First-principles data

Q: What does r2SCAN meta-GGA give for tetragonal La2Pt2Zn (P4/mbm)?
A: The mean Bader atomic volume of lanthanum is 21.4 Å³, the mean Bader atomic volume of platinum is 26.8 Å³ and the mean Bader atomic volume of zinc is 22.8 Å³.

Task: estimate the perturbation theory (r²SCAN) result for monoclinic ordered Tl2SiTe2.5Se0.5 (C2).
Answer: high-frequency dielectric constant used as input to AMSET 9.1

Task: estimate the HSE06 hybrid DFT result for Cs2TlGa3F12 (R-3m).
Answer: calculated minimum direct band gap 6.24 eV, calculated band gap with SOC 6.04 eV and calculated Eg^dir (with SOC) 6.13 eV

Task: estimate the r2SCAN meta-GGA result for a monoclinic Er2Fe2Si2C(1 0 0) slab (C2/m) (terminated by half a plane of Er over Si).
Answer: vacuum work function 3.6 eV

Task: estimate the HSE06 hybrid DFT result for trigonal Co2AlSi2 (P-3m1) ((0001)-plane biaxial strain: +3%).
Answer: min. optical phonon freq. at Γ (imag. as negative) 189.8 cm⁻¹

Task: estimate the DFT (PBEsol) result for Ag5H4F (R-3m) (remark: without LO-TO splitting).
Answer: highest-frequency Γ mode without LO–TO splitting 687 cm⁻¹

Task: estimate the r²SCAN+rVV10 result for cubic ScAl3 (100)/trigonal Ta2N (11-2-1).
Answer: W_sep 3.30 J m-2, d_min (film–substrate) 2.02 Å and ΔΦ (ScAl3 relative to Ta2N) 0.15 eV

Task: estimate the r²SCAN+rVV10 result for Sc4ZrN5 (I4/m).
Answer: ΔHf -2.3 eV/atom

Task: estimate the r²SCAN+rVV10 result for tetragonal TaTe4 (100)/tetragonal InGaSb2 (100) [zincblende (110)] (remark: this method failed a lab check: work of separation).
Answer: W_sep 0.455 J m-2

Task: estimate the r2SCAN meta-GGA result for orthorhombic Y3Ni2Ge7 (Cmmm).
Answer: imaginary part of the interband dielectric function at 0.5 eV 72, imaginary part of the interband dielectric function at 0.75 eV 45, imaginary part of the interband dielectric function at 1 eV 44, imaginary part of the interband dielectric function at 1.25 eV 44, imaginary part of the interband dielectric function at 1.5 eV 35 and imaginary part of the interband dielectric function at 2 eV 23

Task: estimate the r²SCAN shifted to the HSE06 gap + spin-orbit coupling result for NaBi3O4At2 (Amm2).
Answer: static index of refraction (electronic only) 2.79, ion-clamped dielectric constant 7.79, optical constant n at 589 nm 2.95, Δn(λ → ∞) 0.328, birefringence at 589 nm 0.137 and direct-transition absorption onset at α = 1 × 10⁴ cm⁻¹ 1.08 eV

Q: What does MACE-MPA-0 (machine-learned potential) give for orthorhombic Ba2TiOS3 (Immm)?
A: The min. optical phonon freq. at Γ (imag. as negative) is -387.2 cm⁻¹.